{"compound": "orthorhombic Sn2CoCe4La2", "space_group": "Amm2, no. 38", "method": "PBEsol", "unit cell volume (18 atoms) [Å³]": 470.6}
{"compound": "tetragonal Sn2AgCuLa", "space_group": "I-4m2, no. 119", "method": "r²SCAN", "conventional cell volume [Å³]": 232.9, "number of formula units Z": 2, "volume per atom [Å³]": 23.29}
{"compound": "rhombohedral Al5P2As2Bi", "space_group": "R3m, no. 160", "method": "GFN1-xTB (tight binding)", "unit-cell volume (hexagonal axes, 30 atoms) [Å³]": 723.9}
{"compound": "rhombohedral HfBaSb2", "space_group": "R-3m, no. 166", "method": "OFR2", "conventional cell volume (hexagonal axes, Z = 3) [Å³]": 374.2}
{"compound": "Y2Cu5Bi", "space_group": "Amm2", "method": "r²SCAN", "unit cell volume [Å³]": 2994, "number of atoms in the cell": 160}
{"compound": "tetragonal InZr", "space_group": "P4/mmm, no. 123", "method": "r²SCAN+rVV10", "unit cell volume [Å³]": 43.36, "number of formula units Z": 1}
{"compound": "monoclinic Al2B3N5", "space_group": "C2, no. 5", "method": "LDA", "unit cell volume (Z = 2) [Å³]": 148.0}
{"compound": "SiP2N4S", "space_group": "Cc", "method": "r²SCAN+rVV10", "conventional cell volume (Z = 4) [Å³]": 393.6}
{"compound": "rhombohedral Ca2RbBO3Br2", "space_group": "R32, no. 155", "method": "r²SCAN", "unit cell volume (hexagonal axes, 27 atoms) [Å³]": 796.6}
{"compound": "Mg2AlTeI5", "space_group": "Cm", "method": "r²SCAN+rVV10", "unit cell volume [Å³]": 718.2, "number of atoms in the cell": 18, "volume per atom [Å³]": 39.90}
{"compound": "tetragonal Ga3Co2Ni", "space_group": "P4/mmm, no. 123", "method": "PBEsol", "unit cell volume [Å³]": 69.69, "number of formula units Z": 1}
{"compound": "cubic ZnO", "space_group": "F-43m, no. 216", "method": "SevenNet-l3i5 (machine-learned potential)", "unit cell volume (Z = 4) [Å³]": 99.09, "volume per atom [Å³]": 12.39}
{"compound": "monoclinic CrVMnO4", "space_group": "C2/c, no. 15", "method": "PBE+U", "unit-cell volume (Z = 4) [Å³]": 322.6}
{"compound": "tetragonal PbHgTe2", "space_group": "P4/mmm, no. 123", "method": "LDA", "volume of the unit cell [Å³]": 117.5, "number of atoms in the cell": 4}
{"compound": "PtAg2Cu4", "space_group": "I4/mmm", "method": "MACE-MPA-0 (machine-learned potential)", "volume of the conventional unit cell (14 atoms) [Å³]": 221.1}
{"compound": "rhombohedral SnP2S6", "space_group": "R3, no. 146", "method": "rev-vdW-DF2", "unit cell volume (hexagonal axes) [Å³]": 609.9, "number of atoms in the cell": 27}
{"compound": "tetragonal Mg3Ca4", "space_group": "I4/mmm, no. 139", "method": "MACE-MPA-0 (machine-learned potential)", "unit cell volume (14 atoms) [Å³]": 463.6}
{"compound": "triclinic Ba2Sb3AsP2", "space_group": "P1, no. 1", "method": "PBEsol", "cell volume [Å³]": 236.8, "number of atoms in the cell": 8}
{"compound": "orthorhombic CuCaNaSi", "space_group": "Pmmn, no. 59", "method": "r²SCAN", "unit cell volume (16 atoms) [Å³]": 329.6, "volume per atom [Å³]": 20.60}
{"compound": "simple cubic Sb", "method": "r²SCAN+rVV10", "unit cell volume [Å³]": 29.23, "number of atoms in the cell": 1}
{"compound": "monoclinic ZrGeSi2O8", "space_group": "C2, no. 5", "method": "rigid-ion Morse (force field)", "unit cell volume (Z = 2) [Å³]": 386.7, "volume per atom [Å³]": 16.11}
{"compound": "hexagonal SnZnBa", "space_group": "P6_3/mmc, no. 194", "method": "optB88-vdW", "unit-cell volume [Å³]": 189.8, "number of formula units Z": 2, "volume per atom [Å³]": 31.63}
{"compound": "orthorhombic Pt5Mo", "space_group": "Cmmm, no. 65", "method": "PBEsol", "conventional cell volume (Z = 2) [Å³]": 180.0}
{"compound": "Cs2GeF6", "space_group": "Fm-3m", "method": "PBEsol", "unit cell volume [Å³]": 715.1, "number of formula units Z": 4}